Calculated properties

crystal; space group; system; functional; result
La₄Cu₂Ga₂Si₂BrF; R3m, no. 160; -; r2SCAN+rVV10; formation energy -1.31 eV/atom
CdAu₂F₈; P4/mcc, no. 124; at 300 K; r2SCAN; "lattice thermal conductivity within one 100 nm grain (a) 1.1 W/(m K); lattice thermal conductivity within one 100 nm grain (b) 1.1 W/(m K); lattice thermal conductivity within one 100 nm grain (c) 1.5 W/(m K)"
LaOI; P4/nmm, no. 129; -; r2SCAN+rVV10; electron effective mass 0.92 m_e
PdScTeO₆; P4₂nm, no. 102; -; r2SCAN; density 5.92 g/cm³